Simulation summary

compound; space group; case; theory; result
ordered Ga0.6Al0.4As0.2Sb0.8; Imm2; (100) face, 6.4 Å thick; DFT (PBEsol); E_surf 0.63 J/m²
MoRb2O2F4; Ama2; -; DFT (r2SCAN); formation energy from the elements -2.79 eV/atom